Compound	Space group	Theory	Absorptive part of the interband relative permittivity at 3 eV	Absorptive part of the interband relative permittivity at 5 eV
Zn2Ga5Al4	P-1	r²SCAN	5.5	1.0